First-principles data

CsRb2Fe2F9 (P6_3/mmc) by PBE+U -> conventional cell volume (Z = 2) 512.7 Å³
GeF2 (Pnma) by PBE+D3(BJ) -> conventional cell volume 196.5 Å³, number of atoms in the cell 12
L10 NiCu by DFT-PBEsol -> conventional cell volume (Z = 1) 21.54 Å³
rhombohedral ZIS (R3m) by r2SCAN+D4 -> conventional cell volume (hexagonal axes, 21 atoms) 478.8 Å³
ordered Sn0.5Ge0.5 (P-6m2) by GFN1-xTB (tight binding) -> conventional cell volume 229.8 Å³, number of atoms in the cell 8
CuCoP (F-43m) by DFT-r2SCAN -> conventional cell volume 145.6 Å³, number of atoms in the cell 12
3R-InCuO2 by DFT-PBEsol -> conventional cell volume (hexagonal axes) 162.5 Å³, number of formula units Z 3, volume per atom 13.54 Å³
BeNbTe (Cmcm) by r2SCAN+rVV10 -> conventional cell volume 226.2 Å³, number of atoms in the cell 12
Sr2Ag4Al3 (Fmmm) by DFT-r2SCAN -> conventional cell volume 775.8 Å³, number of atoms in the cell 36
Rb2CrCl5·H2O (Pnma) by r2SCAN+U -> conventional cell volume (44 atoms) 987.8 Å³
TaNb (P4/mmm) by MS1 -> conventional cell volume 35.41 Å³, number of formula units Z 1
Sc3AlGeO8 (Cm) by MACE-MPA-0+D3(BJ) (machine-learned potential) -> conventional cell volume 294.0 Å³, number of atoms in the cell 26, volume per atom 11.31 Å³